| Formula | Method | Remark | Allen-Feldman thermal conductivity (600 K) [W/(m K)] |
|---|---|---|---|
| melt-quenched amorphous ITO (In:Sn = 90:10) | r2SCAN+rVV10 | a learned potential made the glass; this method failed its lab check; its conductivities tend to be low | 0.912 |